Calculated properties

- strontium zirconate (R-3): DFT-LDA theoretical direct gap Eg,dir 4.670 eV
- K2SiAs2 (Ibam): mBJ theoretical direct gap Eg,dir 2.135 eV